First-principles data

alpha-SnO by MS2 -> unit cell dimension a 3.832 Å, cell length c 4.839 Å; vs experimental value: a = 3.803, c = 4.838 Å (black, litharge type)
MgYPt2 (space group Fm-3m) by PBEsol -> C44 36.25 GPa, Hill-averaged Poisson ratio 0.410, longitudinal acoustic velocity (polycrystalline average) 3.653 km s⁻¹, polycrystalline transverse sound velocity 1.424 km s⁻¹, θ_D from elastic constants 182.4 K
monoclinic LaC₂ (space group C2/c) by r2SCAN -> real permittivity ε′ at 633 nm -4.9, imaginary part of the dielectric function at 633 nm 2.5
monoclinic La₄N₂Te₂S (space group C2/m), absolute temperature 600 K by r2SCAN+rVV10 -> v_median of heat carriers along the axis of smallest κ 1.4 km s⁻¹, τ_median of heat carriers along the axis of smallest κ 6.7 ps
hexagonal Ta₆SiC₂ (space group P6̄) by LDA (remark: doubtful: it includes the strain energy of another functional's geometry) -> heat of formation -0.21 eV atom⁻¹
monoclinic SrPuO₂Cl (space group P2₁/m) by r2SCAN -> effective density of states in the valence band at room temperature 2.5e+21 per cm³, spacing between the uppermost valence band and the next one of like spin 0.00 eV
RaHoAgS3 (space group C2/m) by r2SCAN+rVV10 shifted to the HSE06 gap (remark: 4f levels left out) -> calculated energy difference ΔE (absorption onset minus band gap) 0.70 eV, direct absorption onset at α = 10 μm⁻¹ 3.52 eV, direct contribution to the absorption coefficient at 589 nm 0.011 per μm, photovoltaic efficiency limit of a 0.5 μm film from direct optical transitions 10.8 %
orthorhombic ordered Ga₀.₅Al₀.₅BP₂ (space group Amm2) by PBEsol -> hole conductivity effective mass (directional harmonic mean) 0.271 m₀, G_Hill 78.81 GPa, modulus of elasticity (Hill average) 193.0 GPa, Hill-averaged Poisson ratio 0.224, H_V (empirical estimate) 11.90 GPa
CaAuIn (space group Pnma) by r2SCAN -> Ca root mean square displacement (1D RMSD) at 0 K 0.055 Å, Au root mean square displacement (1D RMSD) at 0 K 0.037 Å, In root mean square displacement (1D RMSD) at 0 K 0.040 Å
BaH₂(001) with a RuGa₂(010) overlayer, lattice match 2 by r2SCAN+rVV10 -> work of separation 1.22 J m-2, shortest interfacial contact distance 1.63 Å, dipole potential step across the interface 2.69 eV
tetragonal LiGaO₂ (space group I4̄2d), (1 1 0) slab, thickness t = 6.3 Å by HISS (remark: doubtful: it includes the strain energy of another functional's geometry) -> surface energy γ 1.42 J m-2
orthorhombic LaGaWO₆ (space group Pna2₁) by r2SCAN -> magnetic moment 0.00 μB/atom
orthorhombic CsYCdSe₃ (space group Cmcm), F on the Se site (F_Se), Wyckoff position 8f (0, 0.38, 0.54), at the chemical potential limit most favorable to the defect by r2SCAN+rVV10 with HSE06 band edges (remark: further charges may be stable) -> defect formation energy with E_F halfway between the VBM and CBM 1.50 eV
D023 HfAl₃, positive charge carriers (holes) by r2SCAN with spin–orbit coupling (remark: The undoped crystal's own electrons and holes change the coefficient by 10 μV/K or more up to 10²¹ per cm³ at 300 K, up to 10²¹ at 600 K and up to 10²¹ at 900 K, and the second set's often at heavier doping and lower temperature too. Those values, of which some even have their sign reversed, hang on the overlap, and on giving electrons and holes the same relaxation time) -> Seebeck coefficient α for a doping density of 1e+21/cm³ at 600 K -2 μV/K
Ba4Bi2O (space group I4mm) by AMSET without the carriers' screening of phonons (r2SCAN's bands fitted to HSE06's, with spin-orbit coupling) -> fraction of hole scattering due to polar phonons in the pure crystal at 600 K 98 %, p-type power factor anisotropy at 600 K (AMSET, best-axis peak over worst-axis value at the same doping) 59.6, maximum p-type power factor along the best axis at 600 K from AMSET 6.2 μW/(cm K²), electrical conductivity σ computed with AMSET for 10¹⁹ cm⁻³ hole doping at 600 K 66 S/cm, μ_h (p = 10¹⁹ cm⁻³, 600 K, AMSET) 41 cm² V⁻¹ s⁻¹
cubic Mn₂Rh₂O₇ (space group Fd3̄m) by r2SCAN+U (remark: has imaginary modes) -> most negative phonon frequency -70 cm-1